According to PBEsol, costibite CoSSb [Pmn21] has a conventional cell volume (6 atoms) of 98.71 Å³.